zinc-blende InSb (F-43m) by GGA-PBEsol -> cell volume (Z = 4) 274.3 Å³, volume per atom 34.29 Å³
GdTaO4 (P2/c, no. 13) by GGA-PBEsol -> cell volume (12 atoms) 149.5 Å³
Cs4Ag2CuAuTe4 (Imm2, no. 44) by rev-vdW-DF2 -> cell volume 889.6 Å³, number of formula units Z 2
HfPdZn2 (F-43m, no. 216) by TM -> cell volume (Z = 4) 247.5 Å³
TaTiW2Mo2 (I4/mmm, no. 139) by GGA-PBEsol -> cell volume (24 atoms) 377.0 Å³
NbVCl6 (P2/m, no. 10) by r2SCAN+U+rVV10 -> cell volume 375.2 Å³, number of atoms in the cell 16, volume per atom 23.45 Å³
In2S5 (P2_1/c, no. 14) by r²SCAN -> cell volume (28 atoms) 798.6 Å³
Ba2CuO2Cl (R-3m, no. 166) by r2SCAN+rVV10 -> cell volume (hexagonal axes) 443.0 Å³, number of formula units Z 3
TaZr3Si3Ge (Pmm2, no. 25) by GGA-PBEsol -> cell volume 138.1 Å³, number of formula units Z 1, volume per atom 17.26 Å³
ZrSnS2Se2 (C2/m, no. 12) by rVV10 -> cell volume (12 atoms) 303.1 Å³
Zn6Te5Se (I222, no. 23) by MACE-MPA-0 (machine-learned potential) -> cell volume 616.8 Å³, number of formula units Z 2
Sr2TiSnO6 (P4mm, no. 99) by rigid-ion Morse (force field) (remark: doubtful) -> cell volume (Z = 1) 127.5 Å³, volume per atom 12.75 Å³